1. AsMoNi (space group P-62m, no. 189), P dopant on an As site (3-fold site), site fraction 1/9: PBEsol+DMFT largest lasting moment of a d shell in the paramagnet 0.210 μB, largest instantaneous moment of a d shell 1.792 μB
2. CSnV2 MAX phase (space group P63/mmc, no. 194): PBEsol+DMFT largest lasting moment of a d shell in the paramagnet 0.219 μB, largest instantaneous moment of a d shell 1.819 μB, mass enhancement of the quasiparticles 1.261
3. Mo3N (space group R-3c): PBEsol+DMFT largest lasting moment of a d shell in the paramagnet 0.082 μB, largest instantaneous moment of a d shell 1.769 μB, mass enhancement of the quasiparticles 1.138
4. CoPdNi4 (space group Cmmm), +2.25% biaxial strain in the (001) plane: PBEsol+DMFT largest lasting moment of a d shell in the paramagnet 1.689 μB, largest instantaneous moment of a d shell 1.907 μB